Computed values

With HSE06, we obtain for a random substitutional alloy of MgₓZn₁₋ₓSiAs₂ (x = 0.367) (space group I4̄2d) an E_c(k ≈ (0.07, 0, 1)) − E_VBM of 1.99 eV and a gap from the valence-band maximum to the conduction-band edge at zone-boundary k = (0.5, 0.5, 0) of 2.14 eV.